Calculated properties

Within HSE06, the gold interstitial (Au_i) in non-crystalline tantalum-oxygen (28.6 at.% Ta and 71.4 at.% O) (mean of the individual site values) (remark: this method missed its lab check; a learned potential made the glass) is found to have a vertical level above valence band (charge 0 to +1) of 2.21 eV, a vertical level below conduction band (charge 0 to +1) of 2.68 eV, a vertical level above valence band (charge 0 to -1) of 4.45 eV, a vertical level below conduction band (charge 0 to -1) of 0.43 eV, a vertical level above valence band (charge -1 to 0) of 1.90 eV and a vertical level below conduction band (charge -1 to 0) of 2.98 eV.
A hydrogen dopant on an oxygen site (H_O) in non-crystalline tungsten-oxygen (25 at.% W and 75 at.% O) (mean of the individual site values) was studied in HSE06 (remark: this method missed its lab check; a learned potential made the glass), where its vertical level above valence band (charge 0 to +1) equals 2.29 eV and its vertical level below conduction band (charge 0 to +1) equals 1.47 eV.
Within HSE06, a selenium dopant on an oxygen site (Se_O) in non-crystalline silicon-oxygen (33.3 at.% Si and 66.7 at.% O) (mean of the individual site values) (remark: this method missed its lab check; a learned potential made the glass; HSE06 spreads holes too much in silica) is found to have a vertical level above valence band (charge +2 to +1) of 3.57 eV, a vertical level below conduction band (charge +2 to +1) of 3.92 eV, a vertical level above valence band (charge +1 to 0) of 3.24 eV, a vertical level below conduction band (charge +1 to 0) of 4.25 eV, a vertical level above valence band (charge 0 to +1) of 0.84 eV and a vertical level below conduction band (charge 0 to +1) of 6.65 eV.
Within HSE06, Fe on Si's site in amorphous ZrSiO4 (mean over sites) (remark: this method missed its lab check; a learned potential made the glass) is found to have a vertical level above valence band (charge 0 to -1) of 3.05 eV, a vertical level below conduction band (charge 0 to -1) of 2.52 eV, a vertical level above valence band (charge -1 to 0) of 0.36 eV, a vertical level below conduction band (charge -1 to 0) of 5.17 eV, a vertical level above valence band (charge -1 to -2) of 5.15 eV and a vertical level below conduction band (charge -1 to -2) of 0.40 eV.